| compound | symmetry | functional | result | measured |
|---|---|---|---|---|
| Pb(OH)2 | Fdd2 | r²SCAN+rVV10 | net moment 0.00 μB per atom | - |
| cinnabar HgTe | P3₁21, No. 152 | HSE06@PBE | calculated band gap 0.74 eV | HgTe (F-43m): band gap 0.0 eV (300 K) |